Computed values

Formula & Space group & Method & Result \\
\hline
Ni$_3$GeO$_5$ & C2/m & r²SCAN+U & cell volume V 361.4 Å³; number of atoms in the cell 36; volume per atom 10.04 Å³ \\
titanium diboride & I4$_1$/amd & DFT (r2SCAN) & cell volume V 101.4 Å³; number of formula units Z 4; volume per atom 8.450 Å³ \\
Co3Si & Fm-3m & MACE-MPA-0 (machine-learned potential) & cell volume V (Z = 4) 173.4 Å³ \\
Hg3MgS4 & Amm2 & SOGGA11 & cell volume V 440.6 Å³; number of formula units Z 2; volume per atom 27.54 Å³ \\
MgGa$_2$ & P6$_3$/mmc & DFT (r2SCAN) & cell volume V (6 atoms) 110.2 Å³ \\
PbZn$_4$Te$_5$ & Imm2 & DFT (PBEsol) & cell volume V (Z = 2) 616.1 Å³ \\
Ca2In2S5 & P-3m1 & vdW-DF2 & cell volume V (9 atoms) 244.9 Å³ \\
LuAlO3 & R-3c & DFT (PBEsol) & cell volume V (hexagonal axes, Z = 6) 291.8 Å³; volume per atom 9.728 Å³ \\
WIrRh2 & Cmcm & DFT (r2SCAN) & cell volume V 226.8 Å³; number of formula units Z 4; volume per atom 14.17 Å³ \\
Sr11LaFe6Mo6O36 & P1 & r²SCAN+U & cell volume V (Z = 1) 744.0 Å³; volume per atom 12.40 Å³ \\
ZrNiSi$_2$ & Pmc2$_1$ & DFT (PBEsol) & cell volume V (Z = 2) 117.7 Å³ \\
potassium lead chloride & P2$_1$/c & DFT (r2SCAN) & cell volume V 889.9 Å³; number of atoms in the cell 32 \\